monoclinic CaSb2O4 (C2/m), free-standing 2D crystal, layer count 2; DFT-LDA; cleaving energy 0.22 J/m2
monoclinic Mo2S2SeTe (C2/m), free-standing 2D crystal, layer count 2; rVV10; cleaving energy 0.48 J/m2
orthorhombic ScSe5 (Cmcm), free-standing 2D crystal, 1 monolayer; DFT-LDA; cleaving energy 0.17 J/m2
orthorhombic PtS2 (Pbca), free-standing 2D crystal, 1 monolayer; SCAN+rVV10; cleaving energy 0.32 J/m2
FePd2O6 (P-31m), sheet, 1 layer; rVV10 (remark: doubtful); cleaving energy 0.46 J/m2
Hf3S2Se2Te2 (C2), sheet, 1 layer; r²SCAN+D3(BJ); cleaving energy 0.29 J/m2
trigonal BiSF (P3m1), free-standing 2D crystal, layer count 3; DFT-LDA; cleaving energy 0.54 J/m2
rhombohedral MgI2 (R-3m), free-standing 2D crystal, 1 monolayer; rVV10; cleaving energy 0.25 J/m2
monoclinic TaNaOCl4 (C2/m), free-standing 2D crystal, 1 monolayer; HSE06+D3; cleaving energy 0.15 J/m2
monoclinic NbZrHf2S8 (Pm), free-standing 2D crystal, 1 monolayer; r²SCAN+rVV10+SOC; cleaving energy 0.32 J/m2
NbCoTe2 (P3m1), sheet, 2 layers; rVV10; cleaving energy 0.54 J/m2
rhombohedral ZrIn2I6 (R-3), free-standing 2D crystal, 1 monolayer; r²SCAN+rVV10; cleaving energy 0.20 J/m2
hexagonal ZrSe2 (P6_3mc), free-standing 2D crystal, layer count 3; PET-OMAD-S+D3(BJ) (machine-learned potential); cleaving energy 0.74 J/m2
As (P-3m1), sheet, 2 layers; rVV10; cleaving energy 0.41 J/m2
orthorhombic AlGaS3 (Cmc2_1), free-standing 2D crystal, layer count 2; rVV10; cleaving energy 0.36 J/m2
trigonal GaTeSiAs (P3m1), free-standing 2D crystal, layer count 4; r²SCAN+D3(BJ); cleaving energy 0.31 J/m2